{"formula": "monoclinic ScSbO₄", "sg": "P2/c", "xc": "r²SCAN+rVV10", "energy separation to the next conduction band at the CBM [eV]": 1.15, "minimum splitting between the top two valence bands near the VBM [eV]": 0.29, "effective hole mass mh* along the direction of smallest mass [m_e]": 1.76, "hole effective mass in the heaviest direction [m_e]": 1.90, "energy separation between the VBM and the opposite-spin valence band edge [eV]": 0.00, "VB1–VB2 splitting at the VBM [eV]": 0.47}
{"formula": "orthorhombic BeSiN₂", "sg": "Pmc2₁", "xc": "DFT-r2SCAN", "energy separation to the next conduction band at the CBM [eV]": 2.85, "minimum splitting between the top two valence bands near the VBM [eV]": 0.05, "effective hole mass mh* along the direction of smallest mass [m_e]": 0.87, "hole effective mass in the heaviest direction [m_e]": 5.79, "energy separation between the VBM and the opposite-spin valence band edge [eV]": 0.00, "VB1–VB2 splitting at the VBM [eV]": 0.10}